Calculated properties

DFT (r2SCAN) run on Dy₃PaNi₄B₁₆ (space group I-4m2) finished: cell volume V (48 atoms) = 479.5 Å³
DFT-PBEsol run on MnCoSi (space group F-43m) finished: cell volume V (12 atoms) = 153.1 Å³, volume per atom = 12.75 Å³
r2SCAN+rVV10 run on CuSc₂Te₂F₄ (space group P2₁/c) finished: cell volume V = 1486 Å³, number of atoms in the cell = 72, volume per atom = 20.64 Å³
DFT-PBEsol run on KMgN₃O₆ (space group R3) finished: cell volume V (hexagonal axes, 33 atoms) = 399.2 Å³